First-principles data

crystal; space group; method; result
phase Egg (AlSiO₃(OH)); -; r2SCAN+rVV10; "volume of the conventional unit cell 212.8 Å³; number of formula units Z 4; volume per atom 7.600 Å³"
cubic HfPdAgAl; F-43m; GAM; "volume of the conventional unit cell 278.9 Å³; number of atoms in the cell 16"
Zr4Mg; C2/m; r²SCAN; "volume of the conventional unit cell 230.0 Å³; number of formula units Z 2"
cubic ZrAuIn; F-43m; GGA-PBEsol; "volume of the conventional unit cell 264.6 Å³; number of atoms in the cell 12"
orthorhombic VWNbC₃; Imm2; GGA-PBEsol; "volume of the conventional unit cell 120.4 Å³; number of formula units Z 2; volume per atom 10.03 Å³"
rhombohedral InGa₃P₃Bi; R3m; PET-OMAD-S (machine-learned potential); "volume of the conventional unit cell (hexagonal axes) 575.6 Å³; number of atoms in the cell 24"
tetragonal LiPd₂In; I4/mmm; r²SCAN; "volume of the conventional unit cell 124.0 Å³; number of formula units Z 2"
orthorhombic BaCa₃Se₄; Imma; SOGGA; "volume of the conventional unit cell 891.5 Å³; number of formula units Z 4"
Ba2HfZrO6; Fm-3m; r²SCAN; volume of the conventional unit cell (40 atoms) 588.8 Å³
tetragonal ZrIn₂Ga; I4/mmm; r²SCAN; "volume of the conventional unit cell 165.0 Å³; number of atoms in the cell 8; volume per atom 20.62 Å³"
orthorhombic BiSbIn₂O₆; Pmn2₁; PET-OMat-S (machine-learned potential); "volume of the conventional unit cell (Z = 2) 281.0 Å³; volume per atom 14.05 Å³"
cubic Sc₃Se₃S; I4₁32; r²SCAN; "volume of the conventional unit cell (56 atoms) 1233 Å³; volume per atom 22.02 Å³"